Simulation summary

[DFT (r2SCAN)] Li3BN2 [P42/mnm]: formation energy relative to the convex hull = 0.0 meV atom⁻¹, cohesion energy = 4.37 eV/atom, crystal density = 1.78 g cm⁻³ [experiment: Li3BN2 (α, tetragonal, P42212): density = 1.747 g/cm³ (calculated from X-ray cell)]